Crystal; Symmetry; Theory; Remark; Result
Ra2ZnTeO6; Fm-3m; HSE; -; "unit cell volume 565.2 Å³; number of formula units Z 4; volume per atom 14.13 Å³"
InGa2AlO6; Cm; GGA-PBEsol; -; "unit cell volume 227.8 Å³; number of atoms in the cell 20"
IrGe; Pnma, orthorhombic; r²SCAN; -; "unit cell volume 125.5 Å³; number of formula units Z 4"
ordered Ba0.5Sr0.5Al; Cmcm, orthorhombic; r²SCAN+rVV10; -; unit cell volume (16 atoms) 631.8 Å³
Cr3Sr2O8; C2/m, monoclinic; PBE+U; -; "unit cell volume 342.9 Å³; number of formula units Z 2; volume per atom 13.19 Å³"
HfTiN2; P4/mmm; PET-OMat-S (machine-learned potential); -; "unit cell volume 43.12 Å³; number of formula units Z 1; volume per atom 10.78 Å³"
ZrTiPTe2; R3m, rhombohedral; LDA; -; "unit cell volume (hexagonal axes) 333.1 Å³; number of atoms in the cell 15"
RbSbF6; Fm-3m, cubic; PET-MAD-S 1.6 (machine-learned potential); -; "unit cell volume 816.7 Å³; number of formula units Z 4"
MgCr2S4; Fd-3m; HSE; -; unit cell volume (Z = 8) 1052 Å³
In3Ca; Pm-3m, cubic; HSEsol; -; unit cell volume (Z = 1) 99.49 Å³
C20H13ClO3; P-1; r²SCAN+rVV10; -; unit cell volume (Z = 2) 745.2 Å³
Pt2NiSi2; P-1, triclinic; r²SCAN; -; "unit cell volume 70.65 Å³; number of formula units Z 1"
SrAtF; P4/nmm, tetragonal; r²SCAN+rVV10; -; unit cell volume (Z = 2) 168.7 Å³
Pu3La2; I4/mmm, tetragonal; r²SCAN+rVV10; -; "unit cell volume 276.5 Å³; number of atoms in the cell 10; volume per atom 27.65 Å³"
NbMn2B4; Immm; r²SCAN; -; "unit cell volume 124.0 Å³; number of formula units Z 2"
MnCo2Ga4; R-3m; r²SCAN; -; "unit cell volume (hexagonal axes, Z = 3) 279.5 Å³; volume per atom 13.31 Å³"
W3Ni2Cs2O12; P213, cubic; r²SCAN+U; -; "unit cell volume 1267 Å³; number of formula units Z 4; volume per atom 16.67 Å³"
H2Mg2SiO5; Imm2; MACE-MPA-0 (machine-learned potential); -; "unit cell volume (Z = 4) 481.6 Å³; volume per atom 12.04 Å³"
SrCa3Ag3Pd; Pmm2; MACE-MPA-0 (machine-learned potential); -; "unit cell volume 207.7 Å³; number of atoms in the cell 8"
GaInBaO4; Imma, orthorhombic; MACE-MPA-0 (machine-learned potential); -; unit cell volume (28 atoms) 432.9 Å³
Pd2Ca2P; Immm, orthorhombic; r²SCAN; -; unit cell volume (10 atoms) 200.1 Å³
PbFCl-type ZrOS; -; r²SCAN; -; "unit cell volume 82.68 Å³; number of formula units Z 2; volume per atom 13.78 Å³"
AlBiPAs; Pmm2, orthorhombic; SevenNet-l3i5 (machine-learned potential); -; unit cell volume (4 atoms) 112.9 Å³
Ta4Nb3W3; Amm2; PET-MAD-S 1.6 (machine-learned potential); -; unit cell volume (Z = 2) 348.5 Å³
GeSi4C5; I-4m2; r²SCAN+D3(BJ); -; "unit cell volume 210.7 Å³; number of formula units Z 2"
PtPd3GeSi3; Pm, monoclinic; PET-OMat-S (machine-learned potential); -; "unit cell volume 124.4 Å³; number of atoms in the cell 8; volume per atom 15.56 Å³"
Ru2TaSi; P4/mmm, tetragonal; PET-MAD-S 1.6 (machine-learned potential); -; "unit cell volume (Z = 1) 55.99 Å³; volume per atom 14.00 Å³"
Zn2YLiS4; P-3m1, trigonal; r²SCAN+rVV10; -; unit cell volume (Z = 1) 160.4 Å³
CuSbS2; Pmn21; PET-MAD-S 1.6 (machine-learned potential); doubtful: it relaxed to a cell whose proportions differ from the given one's by over 8%; "unit cell volume 180.7 Å³; number of atoms in the cell 8; volume per atom 22.59 Å³"
Ca2BaO3; Immm, orthorhombic; HSE; -; "unit cell volume 195.7 Å³; number of atoms in the cell 12"
PbGeTeSe; Pmn21, orthorhombic; GGA-PBE; -; "unit cell volume 233.3 Å³; number of atoms in the cell 8"
TaAu3SSe3; R3m, rhombohedral; r²SCAN; -; "unit cell volume (hexagonal axes) 660.7 Å³; number of atoms in the cell 24"